Calculated properties

Bi2CdSr in I4/mmm by r2SCAN+rVV10 => cell volume per atom 31 Å^3/atom
CoHf3Ge3 in C2/m by r2SCAN => EFG Vzz (Co) -4.60 ×10²¹ V/m², ηQ(Co) 0.19, size of the Co NMR quadrupolar coupling CQ 46.7 MHz, highest Co NQR frequency 9.97 MHz
Cs2SeBr6 in Fm-3m by HSE06+BSE => binding energy Eb of the lowest-energy direct exciton 1.021 eV, first bright exciton energy EX 1.901 eV
RhLa4PS2 in P2/m by r2SCAN+rVV10 => ε2^inter(0.5 eV) 29, ε2^inter(0.75 eV) 18, ε2^inter(1 eV) 8.5, ε2^inter(1.25 eV) 4.7, ε2^inter(1.5 eV) 5.8, ε2^inter(2 eV) 8.4